spodiosite-type Ca2CrO4Cl by r2SCAN+U -> isochoric heat capacity (50 K) 27.2 J/(mol K), isochoric heat capacity (100 K) 79.2 J/(mol K), isochoric heat capacity (200 K) 133.6 J/(mol K), isochoric heat capacity (298 K) 157.6 J/(mol K), isochoric heat capacity (600 K) 185.6 J/(mol K), isochoric heat capacity (1000 K) 194.4 J/(mol K)
orthorhombic Sr2C3 in Fdd2, #43 by DFT-r2SCAN -> isochoric heat capacity (50 K) 25.0 J/(mol K), isochoric heat capacity (100 K) 53.5 J/(mol K), isochoric heat capacity (200 K) 81.0 J/(mol K), isochoric heat capacity (298 K) 93.5 J/(mol K), isochoric heat capacity (600 K) 110.5 J/(mol K), isochoric heat capacity (1000 K) 118.0 J/(mol K)
MgZn7O8 in Cm by DFT-r2SCAN -> isochoric heat capacity (50 K) 58 J/(mol K), isochoric heat capacity (100 K) 138 J/(mol K), isochoric heat capacity (200 K) 253 J/(mol K), isochoric heat capacity (298 K) 315 J/(mol K), isochoric heat capacity (600 K) 374 J/(mol K), isochoric heat capacity (1000 K) 390 J/(mol K)
maleevite (BaSi2B2O8) by DFT-r2SCAN -> isochoric heat capacity (50 K) 26 J/(mol K), isochoric heat capacity (100 K) 66 J/(mol K), isochoric heat capacity (200 K) 135 J/(mol K), isochoric heat capacity (298 K) 187 J/(mol K), isochoric heat capacity (600 K) 269 J/(mol K), isochoric heat capacity (1000 K) 302 J/(mol K)